Calculated properties

LaPtAuSi2 (P4/nmm)
functional: r2SCAN
E above hull: 0.0 meV atom⁻¹
atomisation energy per atom: 5.47 eV/atom
DOS at the Fermi level: 0.29 per eV per atom
bare Sommerfeld coefficient: 3.45 mJ/(mol K²)
D_calc: 10.31 g/cm^3
energy of formation including the spin-orbit interaction: -1.010 eV/atom

Y3Co2Au (P4/mmm)
functional: r2SCAN
E above hull: 41 meV atom⁻¹
atomisation energy per atom: 4.59 eV/atom
DOS at the Fermi level: 0.46 per eV per atom
bare Sommerfeld coefficient: 6.48 mJ/(mol K²)
D_calc: 7.77 g/cm^3
energy of formation including the spin-orbit interaction: -0.391 eV/atom

PtAg6 (R-3m)
functional: r2SCAN
E above hull: 49 meV atom⁻¹
atomisation energy per atom: 3.25 eV/atom
DOS at the Fermi level: 0.25 per eV per atom
bare Sommerfeld coefficient: 4.06 mJ/(mol K²)
D_calc: 11.74 g/cm^3
energy of formation including the spin-orbit interaction: 0.031 eV/atom

Cu3(PF6)F6 (Im-3m)
functional: r2SCAN
E above hull: 56 meV atom⁻¹
atomisation energy per atom: 3.70 eV/atom
DOS at the Fermi level: 0.52 per eV per atom
bare Sommerfeld coefficient: 19.7 mJ/(mol K²)
D_calc: 3.52 g/cm^3

Ti2TaZn (P4/mmm)
functional: r2SCAN
E above hull: 66 meV atom⁻¹
atomisation energy per atom: 4.77 eV/atom
DOS at the Fermi level: 0.64 per eV per atom
bare Sommerfeld coefficient: 6.00 mJ/(mol K²)
D_calc: 8.75 g/cm^3
energy of formation including the spin-orbit interaction: -0.071 eV/atom

LuPb3 (Pm-3m)
functional: r2SCAN
E above hull: 42 meV atom⁻¹
atomisation energy per atom: 3.42 eV/atom
DOS at the Fermi level: 0.62 per eV per atom
bare Sommerfeld coefficient: 5.88 mJ/(mol K²)
D_calc: 11.77 g/cm^3
energy of formation including the spin-orbit interaction: -0.247 eV/atom

La6Zn2C (P2_1/c)
functional: r2SCAN
E above hull: 32 meV atom⁻¹
atomisation energy per atom: 4.00 eV/atom
DOS at the Fermi level: 0.76 per eV per atom
bare Sommerfeld coefficient: 16.20 mJ/(mol K²)
D_calc: 6.00 g/cm^3

MnPt5Zn4 (P4/mmm)
functional: r2SCAN
E above hull: 1 meV atom⁻¹
atomisation energy per atom: 4.41 eV/atom
DOS at the Fermi level: 0.23 per eV per atom
bare Sommerfeld coefficient: 5.5 mJ/(mol K²)
D_calc: 15.03 g/cm^3
energy of formation including the spin-orbit interaction: -0.626 eV/atom

ordered SrGa1.5Al0.5 (P-6m2)
functional: r2SCAN
E above hull: 3 meV atom⁻¹
atomisation energy per atom: 3.14 eV/atom
DOS at the Fermi level: 0.41 per eV per atom
bare Sommerfeld coefficient: 2.94 mJ/(mol K²)
D_calc: 4.34 g/cm^3

BaMn3As3 (P63/m)
functional: r2SCAN
E above hull: 108 meV atom⁻¹
atomisation energy per atom: 3.63 eV/atom
DOS at the Fermi level: 0.18 per eV per atom
bare Sommerfeld coefficient: 2.94 mJ/(mol K²)
D_calc: 5.65 g/cm^3

Sr2EuPtO6 (P2_1/c)
functional: r2SCAN
E above hull: 0.0 meV atom⁻¹
atomisation energy per atom: 5.14 eV/atom
DOS at the Fermi level: 0.50 per eV per atom
bare Sommerfeld coefficient: 11.8 mJ/(mol K²)
D_calc: 7.30 g/cm^3
energy of formation including the spin-orbit interaction: -2.320 eV/atom

Fe3GaSi2 (P6/mmm)
functional: r2SCAN
E above hull: 15 meV atom⁻¹
atomisation energy per atom: 4.57 eV/atom
DOS at the Fermi level: 0.26 per eV per atom
bare Sommerfeld coefficient: 3.66 mJ/(mol K²)
D_calc: 6.01 g/cm^3